Cs2GeP2 (space group Ibam) by DFT (r2SCAN) -> total magnetic moment 0.00 μB per formula unit
Ho2MgGe2 (space group P4/mbm) by DFT (r2SCAN) (remark: 4f moments left out) -> net moment 0.00 μB per formula unit
Be$_2$NiCo (space group Pmc2$_1$, #26) by DFT (r2SCAN) -> magnetic moment per formula unit 0.00 μB
GaFe (space group C2/m, #12) by DFT (r2SCAN) -> magnetic moment per formula unit 0.00 μB
NiPdPtFe (space group R3m, #160) by hybrid DFT (HSE06) (remark: another spin order may be lower) -> net moment per formula unit 4.81 μB
MnGeN2 (space group P3m1) by DFT (PBEsol) (remark: not the ground state) -> total spin moment 2.32 μB per formula unit
alpha-Pt$_2$Si by DFT (r2SCAN) -> magnetic moment 0.00 μB per formula unit
Ga$_3$PdMg$_4$ (space group Pmm2, #25) by DFT (r2SCAN) -> total spin moment per formula unit 0.00 μB
Fe$_2$CuIO$_6$ (space group R3, #146) by DFT (PBEsol) (remark: not the ground state) -> net moment 9.96 μB/formula unit
SrCsPSe$_4$ (space group Pnma, #62) by r²SCAN+rVV10 -> total spin moment 0.00 μB/formula unit
Nb$_2$CoLaO$_7$Br (space group P4/mmm, #123) by v2-sregTM (remark: another spin order may be lower) -> magnetic moment per formula unit 3.00 μB
AlRuO3 (space group I4/mmm) by DFT (r2SCAN) -> magnetic moment 0.00 μB per formula unit